Simulation summary

Si: the Si(001) surface with 1 B, 1 P, 1 Si and 1 H added, structure 27b9e0 by PBEsol -> ΔE vs. initial structure -2.67 eV